Computed values

At the DFT-r2SCAN level, Pm3Os2O10 [C2/m] shows an energy above the hull (EAH) of 0.0 meV per atom, an electronic density of states at the Fermi level N(E_F) of 0.21 per eV per atom, a γ_band of 7.2 mJ/(mol K²), a density ρ of 8.64 g cm⁻³, a net magnetisation without the 4f contribution of 0.00 μB per formula unit and a ΔE_f with SOC of -2.482 eV/atom.
According to DFT-r2SCAN, orthorhombic Hf4Mn5V3 [Amm2, orthorhombic] has an energy above the hull (EAH) of 15 meV per atom, an atomization energy per atom of 4.81 eV/atom, an electronic density of states at the Fermi level N(E_F) of 0.55 per eV per atom, a γ_band of 15.6 mJ/(mol K²), a density ρ of 10.05 g cm⁻³ and a ΔE_f with SOC of -0.178 eV/atom.
According to DFT-r2SCAN, Ba2Ag4ZnIn3 [P-4m2] has an energy above the hull (EAH) of 64 meV per atom, an atomization energy per atom of 2.72 eV/atom, an electronic density of states at the Fermi level N(E_F) of 0.69 per eV per atom, a γ_band of 16.2 mJ/(mol K²) and a density ρ of 7.06 g cm⁻³.
According to DFT-r2SCAN, rhombohedral AlGa8Pt6 [R-3, rhombohedral] has an energy above the hull (EAH) of 22 meV per atom, an atomization energy per atom of 4.72 eV/atom, an electronic density of states at the Fermi level N(E_F) of 0.21 per eV per atom, a γ_band of 7.3 mJ/(mol K²), a density ρ of 11.92 g cm⁻³ and a ΔE_f with SOC of -0.671 eV/atom.
At the DFT-r2SCAN level, Zr3Ni3PdAs4 [Pm] shows an energy above the hull (EAH) of 51 meV per atom, an atomization energy per atom of 5.10 eV/atom, an electronic density of states at the Fermi level N(E_F) of 0.17 per eV per atom, a γ_band of 4.3 mJ/(mol K²) and a density ρ of 7.77 g cm⁻³.
At the DFT-r2SCAN level, monoclinic Ni2Sc2Zn3 [C2/m, monoclinic] shows an energy above the hull (EAH) of 74 meV per atom, an atomization energy per atom of 3.48 eV/atom, an electronic density of states at the Fermi level N(E_F) of 0.52 per eV per atom, a γ_band of 8.68 mJ/(mol K²) and a density ρ of 6.27 g cm⁻³.
According to DFT-r2SCAN, orthorhombic Co3Ni [Imm2, orthorhombic] has an energy above the hull (EAH) of 28 meV per atom, an atomization energy per atom of 4.70 eV/atom, an electronic density of states at the Fermi level N(E_F) of 0.81 per eV per atom, a γ_band of 7.64 mJ/(mol K²) and a density ρ of 9.20 g cm⁻³.
At the DFT-r2SCAN level, CaLaCu4 [Immm] shows an energy above the hull (EAH) of 16 meV per atom, an atomization energy per atom of 3.74 eV/atom, an electronic density of states at the Fermi level N(E_F) of 0.60 per eV per atom, a γ_band of 8.52 mJ/(mol K²) and a density ρ of 5.98 g cm⁻³.
At the DFT-r2SCAN level, rhombohedral Ga2Pd3S2 [R-3m, rhombohedral] shows an energy above the hull (EAH) of 251 meV per atom, an atomization energy per atom of 3.82 eV/atom, an electronic density of states at the Fermi level N(E_F) of 0.32 per eV per atom, a γ_band of 5.32 mJ/(mol K²) and a density ρ of 7.27 g cm⁻³.
According to DFT-r2SCAN, Zr6Pt2P [P-62m] has an energy above the hull (EAH) of 74 meV per atom, an atomization energy per atom of 6.32 eV/atom, an electronic density of states at the Fermi level N(E_F) of 0.82 per eV per atom, a γ_band of 17.46 mJ/(mol K²), a density ρ of 9.01 g cm⁻³ and a ΔE_f with SOC of -0.893 eV/atom.
According to DFT-r2SCAN, Y2MgRh3 [P-3m1] has an energy above the hull (EAH) of 0.0 meV per atom, an atomization energy per atom of 5.15 eV/atom, an electronic density of states at the Fermi level N(E_F) of 0.30 per eV per atom, a γ_band of 4.32 mJ/(mol K²) and a density ρ of 7.74 g cm⁻³.
At the DFT-r2SCAN level, rhombohedral Al8Sr3Y [R3m, rhombohedral] shows an energy above the hull (EAH) of 37 meV per atom, an atomization energy per atom of 3.52 eV/atom, an electronic density of states at the Fermi level N(E_F) of 0.41 per eV per atom, a γ_band of 11.5 mJ/(mol K²) and a density ρ of 3.49 g cm⁻³.
At the DFT-r2SCAN level, Y3Mg9Ag2 [Immm] shows an energy above the hull (EAH) of 65 meV per atom, an atomization energy per atom of 2.49 eV/atom, an electronic density of states at the Fermi level N(E_F) of 0.65 per eV per atom, a γ_band of 21.6 mJ/(mol K²) and a density ρ of 3.49 g cm⁻³.
At the DFT-r2SCAN level, Ca3Pd6Sn5 [Pmmn] shows an energy above the hull (EAH) of 9 meV per atom, an atomization energy per atom of 4.09 eV/atom, an electronic density of states at the Fermi level N(E_F) of 0.43 per eV per atom, a γ_band of 14.3 mJ/(mol K²), a density ρ of 7.65 g cm⁻³ and a ΔE_f with SOC of -0.721 eV/atom.
At the DFT-r2SCAN level, tetragonal Mg4Pt5Y [P4/mmm, tetragonal] shows an energy above the hull (EAH) of 62 meV per atom, an atomization energy per atom of 4.87 eV/atom, an electronic density of states at the Fermi level N(E_F) of 0.26 per eV per atom, a γ_band of 6.1 mJ/(mol K²), a density ρ of 11.51 g cm⁻³ and a ΔE_f with SOC of -0.896 eV/atom.
At the DFT-r2SCAN level, tetragonal BaIr2Mg2 [I4/mmm, tetragonal] shows an energy above the hull (EAH) of 72 meV per atom, an atomization energy per atom of 4.22 eV/atom, an electronic density of states at the Fermi level N(E_F) of 0.16 per eV per atom, a γ_band of 1.90 mJ/(mol K²), a density ρ of 8.56 g cm⁻³ and a ΔE_f with SOC of -0.255 eV/atom.